Calculated properties

At the DFT-HSE06 level, CuCN [No. 160] shows a unit cell volume (hexagonal axes, 9 atoms) of 208.0 Å³.
At the DFT-r2SCAN level, RaRhCuH6 [C2/m] shows a unit cell volume (36 atoms) of 454.7 Å³.
At the MACE-MPA-0 (machine-learned potential) level, PbFe2SnO6 [P4/mmm] shows a unit cell volume (10 atoms) of 122.1 Å³.
At the DFT-r2SCAN level, CaY₂Zn [No. 123] shows a unit cell volume of 121.1 Å³ and a number of atoms in the cell of 4.
At the MACE-MPA-0 (machine-learned potential) level, B2 AgMg [Pm-3m] shows a unit cell volume (Z = 1) of 36.99 Å³.
At the SevenNet-l3i5 (machine-learned potential) level, MgIn2Ga [I-4m2] shows a unit cell volume of 187.9 Å³ and a number of atoms in the cell of 8.
According to r2SCAN+rVV10, Ba₂Sb [No. 139] has a unit cell volume (12 atoms) of 511.1 Å³.
According to r2SCAN+rVV10, Na₂LiAuTe₂ [No. 187] has a unit cell volume of 151.7 Å³, a number of atoms in the cell of 6 and a volume per atom of 25.28 Å³.
According to SevenNet-0 (machine-learned potential), Laves phase KBi₂ has a unit cell volume of 886.8 Å³ and a number of atoms in the cell of 24.
At the DFT-r2SCAN level, UBN₂ [No. 11] shows a unit cell volume (8 atoms) of 113.1 Å³.
At the DFT-r2SCAN level, wurtzite MgTe [P63mc] shows a unit cell volume (4 atoms) of 134.9 Å³.
According to DFT-r2SCAN, RbLaFe₄As₄ [No. 123] has a unit cell volume of 208.7 Å³, a number of atoms in the cell of 10 and a volume per atom of 20.87 Å³.
At the DFT-PBEsol level, Sc₄RuIr₃ [No. 229] shows a unit cell volume (16 atoms) of 257.9 Å³.
At the DFT (LDA) level, simple cubic Bi shows a unit cell volume of 32.56 Å³ and a number of atoms in the cell of 1.
At the rev-vdW-DF2 level, La2TeI2 [R-3m] shows a unit cell volume (hexagonal axes) of 573.0 Å³ and a number of atoms in the cell of 15.
At the SCAN level, In₄AlP₄As [No. 44] shows a unit cell volume (20 atoms) of 497.4 Å³.
At the r2SCAN+rVV10 level, Y₂GaTe [No. 63] shows a unit cell volume of 419.2 Å³ and a number of atoms in the cell of 16.
At the PET-OMat-S (machine-learned potential) level, Ba₂BeN₂ [No. 139] shows a unit cell volume of 210.3 Å³ and a number of atoms in the cell of 10.
According to DFT-PBEsol, CoFe [No. 166] has a unit cell volume (hexagonal axes) of 65.39 Å³, a number of formula units Z of 3 and a volume per atom of 10.90 Å³.
At the DFT-r2SCAN level, K₂Na₄S₃ [No. 139] shows a unit cell volume (Z = 2) of 447.3 Å³.
According to r2SCAN+U, Pu2O(PO4)2 [C2221] has a unit cell volume (Z = 4) of 796.6 Å³.
At the DFT-r2SCAN level, NaV2O5 [Pmmn] shows a unit cell volume of 194.1 Å³ and a number of atoms in the cell of 16.
At the DFT-r2SCAN level, CdAlPSe [No. 160] shows a unit cell volume (hexagonal axes, Z = 3) of 287.3 Å³.
According to r2SCAN+rVV10, CsAcTe₂ [No. 166] has a unit cell volume (hexagonal axes) of 546.8 Å³ and a number of formula units Z of 3.